As48 Ge1 La4 Rh4 Ru11 [R$\bar{3}$, rhombohedral] by r²SCAN => volume of the unit cell (hexagonal axes, Z = 3) 3790 Å³, volume per atom 18.58 Å³
B1 C5 Ga6 Nb12 [P$\bar{3}$1m, trigonal] by BEEF-vdW => volume of the unit cell 353.6 Å³, number of formula units Z 1
Au1 Pb1 Y1 [P6$_{3}$/mmc, hexagonal] by HSE12s+SOC => volume of the unit cell (6 atoms) 146.3 Å³, volume per atom 24.38 Å³
As1 Cl2 F1 O1 [P2$_{1}$/c, monoclinic] by HSE06+D3 => volume of the unit cell (20 atoms) 485.6 Å³
W$_{2}$C (ditungsten carbide) [P4/nmm, tetragonal] by vdW-DF-cx => volume of the unit cell 72.84 Å³, number of atoms in the cell 6
Cd2 O1 Se1 [Pnma, orthorhombic] by r²SCAN => volume of the unit cell 325.2 Å³, number of atoms in the cell 16
ScPuS3 [Pnma] by r²SCAN => volume of the unit cell (Z = 4) 439.0 Å³
Al1 Co2 Fe3 [P$\bar{3}$m1, trigonal] by r²SCAN => volume of the unit cell (6 atoms) 69.42 Å³, volume per atom 11.57 Å³
Cr1 Gd1 Sc22 Se24 Te12 [Pmm2, orthorhombic] by r2SCAN+rVV10 => volume of the unit cell (60 atoms) 1595 Å³
Ag1 Au2 O2 [C2/m, monoclinic] by r²SCAN => volume of the unit cell 166.4 Å³, number of formula units Z 2
ordered ZnS$_{0.25}$Se$_{0.75}$ [P3m1, trigonal] by PET-OMat-S (machine-learned potential) => volume of the unit cell 182.1 Å³, number of atoms in the cell 8
Cd1 Ge2 O6 Sr1 [R3, rhombohedral] by HSE06 => volume of the unit cell (hexagonal axes) 360.3 Å³, number of atoms in the cell 30
ScYTa2O8 [C2] by MACE-MPA-0 (machine-learned potential) => volume of the unit cell 288.0 Å³, number of atoms in the cell 24, volume per atom 12.00 Å³
1T-hafnium diselenide by HSE06+D3 => volume of the unit cell (Z = 1) 76.60 Å³, volume per atom 25.53 Å³
Ag2 Au1 Bi2 Cs3 [C2/m, monoclinic] by HSEsol => volume of the unit cell 596.3 Å³, number of formula units Z 2
ZrHf3Se8 [R-3m] by rev-vdW-DF2 => volume of the unit cell (hexagonal axes) 924.7 Å³, number of atoms in the cell 36